Within r²SCAN, monoclinic Hf1 Li2 Rb2 S4 (C2/m) is found to have an electronic band gap at the r2SCAN level without SOC of 1.88 eV.
tetragonal La1 Nb2 O8 Sr1 (I4̄) was studied in r²SCAN, where its formation energy equals -3.06 eV atom⁻¹.